DFT results

AgInS2 (Pna21, No. 33), V_Ag | r2SCAN with HSE06 band edges | transition level above valence band (0/-1): 0.08 eV | transition level below conduction band (0/-1): 1.52 eV
La2PtAgZn (P21/m, No. 11) | r²SCAN | states at Fermi level with spin-orbit coupling: 0.72 per eV per atom